## ThHfN2 in R-3m, No. 166, (10-14) facet
the study of adsorption in HSE06 (starting from r2SCAN's structures) results
adsorption energy of O by HSE06: -2.082 eV